DFT results

L12 VIr3(100)/rhombohedral MgCN2(01-12) junction; r2SCAN+rVV10; shortest interfacial contact distance: 2.12 Å; interface dipole potential: 1.73 eV
cubic Na3AsS3 (trisodium trithioarsenite) (P213, No. 198), substitutional Mg on the Na site (Mg_Na), Wyckoff site 4a, (x, y, z) = (0.82, 0.82, 0.82), atomic chemical potentials minimizing the defect formation energy; r2SCAN with HSE06 band edges (remark: further charges may be stable); defect formation energy of the +1 charge state for EF at the valence band edge: -0.76 eV; defect formation energy of the 0 charge state for EF at the valence band edge: 1.74 eV; defect formation energy of the -1 charge state for EF at the valence band edge: 3.95 eV
Zn3Se2O (Cmc21); DFT (PBEsol) (remark: doubtful); mean clamped-ion dielectric constant: 7.133; κl,avg (300 K): 8.178 W m-1 K-1; isotropic average of the lattice thermal conductivity tensor at room temperature in the absence of isotopic disorder: 8.509 W m-1 K-1; long-wavelength index of refraction (isotropic average): 2.671
trigonal BaBe2ZnB2O6F2 (P-3, No. 147); DFT (PBEsol); volume: 10.0 Å³/atom
ScZr2MgN (P4/mmm); rev-vdW-DF2; N(E) within ~0.2 eV of EF: 0.486 states/eV per atom
monoclinic La3V6Ge5 (P2/m, No. 10); r2SCAN meta-GGA; maximum on-site magnetic moment: 1.21 μB; μ0M: 0.00 T; spin polarization ratio at the Fermi energy (absolute value): 0.00 %; energetic preference for ferromagnetism over the lowest-lying alternative ordering: -32.8 meV per magnetic atom
orthorhombic NaBC4O8 (NaBOB) (Cmcm, No. 63), for T = 300 K; r2SCAN meta-GGA; lattice thermal conductivity along the b axis: 2.1 W m-1 K-1
Li2ZnSnS4 (Pc); r2SCAN+rVV10; aa component of the lattice thermal conductivity tensor at room temperature (BTE with r2SCAN force constants): 8.56 W m-1 K-1; lattice contribution to the thermal conductivity along b at room temperature (Boltzmann transport, r2SCAN meta-GGA): 7.48 W m-1 K-1; r2SCAN BTE lattice thermal conductivity along c at room temperature: 7.62 W m-1 K-1; κ-weighted median phonon MFP (r2SCAN, BTE, 300 K): 111.2 nm; Tr(κL)/3 of the isotopically pure material at room temperature (BTE, r2SCAN functional): 7.85 W m-1 K-1; four-phonon (4ph) share of scattering among the phonons responsible for heat transport at room temperature from the Peierls–Boltzmann equation in r2SCAN: 11.1 %
calcite-type scandium orthoborate (R-3c, No. 167); G0W0 from r2SCAN, with spin-orbit coupling where it matters, averaged at 300 K, over all directions; avg. mh* at the G0W0 level: 3.12 m₀
orthorhombic HfIrPtNi (Pmmm, No. 47), substitutional Ga on the Pt site (Ga_Pt), 1/8 substitution; r2SCAN meta-GGA; length of lattice vector a: 3.839 Å; lattice parameter b: 3.844 Å; c-axis lattice parameter: 4.003 Å; ⟨dNN⟩ (dopant site, 12-fold coordination): 2.747 Å; ΔV_atom/V_atom: -0.239 %
orthorhombic DyCo2In (Pmma, No. 51); r2SCAN meta-GGA; Bader partial charge averaged over Dy sites: 1.44 e; Bader partial charge averaged over Co sites: -0.40 e; Bader partial charge averaged over In sites: -0.63 e
melt-quenched amorphous Se0.49S0.29As0.22; r2SCAN meta-GGA (remark: a learned potential made the glass); static dielectric constant: 8.33